Task: estimate the r2SCAN meta-GGA result for Be2GeSiN4 (I-4, No. 82).
Answer: volume of the unit cell 140.5 Å³ and number of formula units Z 2

Task: estimate the DFT (PBEsol) result for NdOCl (neodymium oxychloride) (Cmme, No. 67).
Answer: volume of the unit cell (Z = 4) 211.2 Å³

Q: What does r2SCANh give for spinel cadmium chromium selenide (Fd-3m, No. 227)?
A: The volume of the unit cell is 1260 Å³, the number of formula units Z is 8 and the volume per atom is 22.50 Å³.

Task: estimate the PET-OMAD-S (machine-learned potential) result for AuAlSTe (R3m, No. 160).
Answer: volume of the unit cell (hexagonal axes) 300.3 Å³ and number of formula units Z 3

Task: estimate the DFT (PBE) result for Li2SrSiS4 (I-42m).
Answer: volume of the unit cell (Z = 2) 331.8 Å³

Q: What does r2SCAN meta-GGA give for MgY2O4 (Cmcm)?
A: The volume of the unit cell is 369.0 Å³ and the number of atoms in the cell is 28.

Q: What does DFT (PBEsol) give for fcc palladium?
A: The volume of the unit cell is 58.24 Å³ and the number of atoms in the cell is 4.

Task: estimate the DFT-LDA result for CsCl-type ruthenium aluminide.
Answer: volume of the unit cell 25.79 Å³ and number of formula units Z 1

Q: What does r2SCAN meta-GGA give for Pd5Al2Ge (Pbam, No. 55)?
A: The volume of the unit cell (Z = 2) is 233.0 Å³.

Q: What does r2SCAN meta-GGA give for Na3PdCr2S6 (C2/m, No. 12)?
A: The volume of the unit cell is 433.2 Å³, the number of atoms in the cell is 24 and the volume per atom is 18.05 Å³.

Q: What does r2SCAN+rVV10 give for BaPd2Te4 (P21/m, No. 11)?
A: The volume of the unit cell (14 atoms) is 431.9 Å³.

Q: What does DFT (PBEsol) give for CsYCdBr6 (P312, No. 149)?
A: The volume of the unit cell is 356.1 Å³ and the number of formula units Z is 1.